First-principles data

orthorhombic RuB₂ by r2SCAN → √⟨u²⟩ per Cartesian component for Ru at 0 K 0.029 Å, √⟨u²⟩ per Cartesian component for B at 0 K 0.053 Å
TiW (Cmmm, orthorhombic) by r2SCAN → ρ × λ (worst axis) 13.1 ×10⁻¹⁶ Ω m², spin polarisation of the current 25 %
Pd₄Pt₄Te (I4/mmm, tetragonal) by r2SCAN → plasma frequency ωp 4.49 eV, Fermi velocity vF (rms) 3.78 ×10⁵ m/s, figure of merit ρ0λ 10.2 ×10⁻¹⁶ Ω m², ωp,min 4.18 eV, maximum plasma energy ħω_p 5.05 eV, ρ × λ (best axis) 7.90 ×10⁻¹⁶ Ω m²
Ca₃TeSe₂ (P-3m1, trigonal), temperature: 300 K by r2SCAN+rVV10 → 100 × F_cubic/F_harmonic at classical thermal displacements 19, percent of heat-carrying phonon scattering due to four-phonon processes 9, percentage of κ_lat carried by phonon coherences 2
orthorhombic Bi₂Se₃ (Pnma, orthorhombic), Bi on the Se site (Bi_Se), 4c site at fractional coordinates (0.22, 0.25, 0.3), growth optimized for forming this defect by r2SCAN+rVV10 with HSE06 band edges (remark: further charges may be stable) → formation energy at the VBM for charge state +3 -1.32 eV, formation energy at the VBM for charge state +2 -0.51 eV, formation energy at the VBM for charge state +1 0.07 eV, formation energy at the VBM for charge state 0 1.09 eV, formation energy at the VBM for charge state -1 1.92 eV
K₄B₁₀O₁₅(OH)₄ (C2/c, monoclinic) by r2SCAN shifted to the HSE06 gap → E_onset (direct absorption, α = 1/μm) 7.66 eV, calculated optical absorption onset relative to Eg 0.65 eV, E_onset (direct absorption, α = 10/μm) 8.70 eV, absorption coefficient at 589 nm from direct transitions 0.00 per μm, η_max of an ideal 0.5 μm thick solar cell (direct transitions only) 0.0 %
HgMn₃SeTe₃ (P3m1, trigonal), in the unit cell of HgZn₃SeTe₃ by r2SCAN → minimum optical phonon frequency ω_min at the Γ point (imaginary modes negative) 10.86 cm-1
MgAgCl₃ (R-3, rhombohedral), under biaxial strain of +4.5% in the (0001) plane by HSE06+BSE → binding energy Eb of the lowest-energy direct exciton 0.650 eV, lowest bright exciton energy 4.016 eV, n(589 nm) with excitonic effects 1.955
LaCuS2 (P21/c), interstitial S, in the growth that favours it most by r2SCAN with HSE06 band edges (remark: further charges may be stable) → midgap formation energy 1.23 eV
diamond cubic Si (Fd-3m, cubic), F–Pt defect pair (Fᵢ–Pt_Si) by HSE06 → E_bind for Pt_Si⁰ + Fᵢ⁺ -> (Pt_Si–Fᵢ)⁺ (> 0 is attractive) 0.82 eV, E_bind for Pt_Si⁻ + Fᵢ⁺ -> (Pt_Si–Fᵢ)⁰ (> 0 is attractive) 0.98 eV, E_bind for Pt_Si⁰ + Fᵢ⁻ -> (Pt_Si–Fᵢ)⁻ (> 0 is attractive) 1.00 eV
FePd2Au (I4/mmm) by r2SCAN+DMFT at 600 K with a fixed double counting, paramagnetic → DMFT-calculated electronic gap of the paramagnet 0.0 eV, largest instantaneous local magnetic moment along one axis from DMFT 3.04 μ_B, largest long-lived local moment along one axis in paramagnetic DMFT 2.93 μ_B
Sr2Ga2Bi (Cmmm) by BLYP → near-Fermi-level density of states (DOS, window half-width ≈ 0.2 eV) 0.605 states/eV per atom